| formula | symmetry | functional | volume [Å^3/atom] |
|---|---|---|---|
| CaZrPd2 | P4/mmm | DFT (r2SCAN) | 20.6 |
| Ta2WCu | Fm-3m | MS2 | 15.7 |